First-principles data

Ni5ZnSb (P4/mmm) by r²SCAN => calculated fundamental gap including spin–orbit effects 0.00 eV